Calculated properties

crystal & symmetry & system & theory & remark & result \\
\hline
2H-AlN & - & O-N pair (O_N–N_i) & HSE06 & O_N–N_i(-2) has rearranged away from the named sites & complex binding energy (O_N^{1+} + N_i^{3-} → (O_N-N_i)^{2-}, > 0 is attractive) 4.62 eV \\
triclinic Sc13Al2 intermetallic & P-1 & - & r2SCAN & - & zz component of the Al electric-field-gradient tensor in its principal axis system -0.81 ×10²¹ V/m²; electric field gradient asymmetry η at the aluminum nucleus 0.30; size of the Al NMR quadrupolar coupling CQ 2.87 MHz; position of the highest-frequency peak in the aluminum NQR spectrum 0.846 MHz \\